First-principles data

## PbTe in P63/mmc
DFT-LDA results
unit cell volume: 133.9 Å³
number of atoms in the cell: 4
volume per atom: 33.48 Å³

## CuHg3 in P63/mmc
GGA-PBEsol results
unit cell volume (8 atoms): 153.8 Å³

## Ti2TaGeSi5 in C2
r2SCAN+SOC results
unit cell volume: 259.2 Å³
number of formula units Z: 2

## Mg2PtAg in Cmmm
GGA-PBEsol results
remark: doubtful: it relaxed to a cell whose proportions differ from the given one's by over 8%
unit cell volume: 130.8 Å³
number of formula units Z: 2

## In2AsSb in Aem2
GGA-PBEsol results
unit cell volume: 1002 Å³
number of formula units Z: 8
volume per atom: 31.30 Å³

## ZrGa3 in I4/mmm
OFR2 results
unit cell volume: 135.0 Å³
number of atoms in the cell: 8

## Pt3Te in I4/mmm
r2SCAN+rVV10 results
unit cell volume (16 atoms): 307.0 Å³

## Mg2CdHgTe4 in P3m1
HSE06 hybrid DFT results
unit cell volume (8 atoms): 276.7 Å³

## Nb4PS4 in I4/mcm
r2SCAN meta-GGA results
unit cell volume (Z = 4): 1005 Å³
volume per atom: 27.91 Å³

## HfTiGe2O8 in C2/m
GGA-PBEsol results
unit cell volume: 249.9 Å³
number of formula units Z: 2

## CoNiAs in P4/nmm
MACE-MPA-0 (machine-learned potential) results
unit cell volume (6 atoms): 75.02 Å³

## CoNi2Si6 in Immm
GGA-PBE results
unit cell volume: 236.3 Å³
number of atoms in the cell: 18
volume per atom: 13.13 Å³

## MgZnPdF6 in P-31c
r2SCAN meta-GGA results
unit cell volume (Z = 2): 215.8 Å³

## LuF3 in P6_3/mmc
r2SCAN meta-GGA results
unit cell volume: 88.66 Å³
number of atoms in the cell: 8

## NaBi2Sb3O11 in Pn-3
r2SCAN meta-GGA results
unit cell volume: 864.3 Å³
number of formula units Z: 4

## LaRu2Ga2C in P4/mmm
r2SCAN+SOC results
unit cell volume (6 atoms): 96.42 Å³

## BaSc21B24Sb6N6 in P-62m
GGA-PBEsol results
unit cell volume (Z = 1): 766.2 Å³

## rock-salt GeSe in Fm-3m
r2SCAN meta-GGA results
unit cell volume (Z = 4): 177.1 Å³

## SbAl4N2As3 in I-4m2
r2SCAN meta-GGA results
unit cell volume (Z = 2): 357.1 Å³

## zinc-blende CdS in F-43m
PET-OMat-S (machine-learned potential) results
unit cell volume: 209.2 Å³
number of atoms in the cell: 8

## TaTe2 in P63/mmc
DFT-LDA results
unit cell volume: 149.3 Å³
number of formula units Z: 2

## Ba3Si6O12N2 in P-3
r2SCAN meta-GGA results
unit cell volume: 317.9 Å³
number of formula units Z: 1

## Ba3ZrNb2O9 in P-3m1
MACE-MPA-0 (machine-learned potential) results
unit cell volume (Z = 1): 220.2 Å³

## Cs2NaLaCl6 in P4/mmm
r2SCAN meta-GGA results
unit cell volume (10 atoms): 336.3 Å³

## InBi4Se7 in P-3m1
rVV10 results
unit cell volume (12 atoms): 353.3 Å³

## HgAl2Po4 in I-4
PET-MAD-S 1.6+D3(BJ) (machine-learned potential) results
unit cell volume (Z = 2): 487.6 Å³

## Al2PAs in Cm
GFN1-xTB (tight binding) results
unit cell volume: 515.2 Å³
number of atoms in the cell: 24
volume per atom: 21.46 Å³

## SrAgGa4 in Cmcm
r2SCAN meta-GGA results
unit cell volume: 493.9 Å³
number of atoms in the cell: 24

## alpha-cristobalite GeO2 in P41212
PET-OMAD-S (machine-learned potential) results
unit cell volume: 177.9 Å³
number of atoms in the cell: 12

## Sc3Ga2N5 in R-3m
r2SCAN meta-GGA results
unit cell volume (hexagonal axes): 317.0 Å³
number of formula units Z: 3

## ScCo4B4 in P42/nmc
GGA-PBE results
unit cell volume (18 atoms): 167.0 Å³
volume per atom: 9.280 Å³

## Tb2NiCd8 in P4/mmm
GGA-PBE results
unit cell volume (Z = 1): 255.1 Å³